Simulation summary

We ran HSE06 hybrid DFT on alpha-BaZn₂As₂ and found that its calculated minimum vertical gap between the valence and conduction bands is 0.82 eV, its density is 5.93 g cm⁻³ and its energy relative to competing phases is -106 meV/atom.

When Nb5Ru6Ge in Immm is calculated with r2SCAN meta-GGA, the atomic volume is 15.4 Å³/atom.